Simulation summary

Compound; Space group; System; Functional; Result
Al4Eu2Ge2Rh; No. 139; -; r2SCAN; mean atomic volume 20.2 Å³ per atom
CeN2NpSb; No. 107; -; r2SCAN; total m_s (with SOC) 2.31 μB per formula unit
Ia-3 La2O3(110) on a F-43m InP(110) substrate; -; -; r²SCAN+rVV10 with HSE06 band edges; "ΔE_v (La2O3 relative to InP) -2.24 eV; ΔE_c (La2O3 relative to InP) 1.28 eV"
AgBi2ClSe3; No. 11; lead on the bismuth site, site 2e at 0.19 0.25 0.93; r²SCAN+rVV10 with HSE06 band edges; "acceptor level (−1/0) above E_v 0.00 eV; acceptor level (−1/0) below E_c 1.10 eV"
Ba3Yb2O5Te; P4/mmm; -; HSE06; "high-frequency dielectric constant 4.50; refractive index 2.12; linear birefringence 0.005; sub-gap reflectivity R 0.129; α_el 29.0 Å³ per formula unit"
P2/c InNbO4(11-1) with a P4132 Ta3Al2C(100) overlayer, fit 2; -; -; r²SCAN+rVV10; "shortest nearest-neighbour distance across the interface 1.78 Å; interface dipole (ID) -0.120 eV"
Cl5NpTl; No. 15; -; r²SCAN+rVV10; ΔE_f -1.90 eV per atom
CdS0.6875Te0.3125–InAs heterointerface grown on GaSb(110); -; -; HSE06 + SOC; "ΔE_v (CdS0.6875Te0.3125 relative to InAs) -0.571 eV; calculated band gap E_g of CdS0.6875Te0.3125 1.258 eV; calculated band gap E_g of InAs 0.253 eV"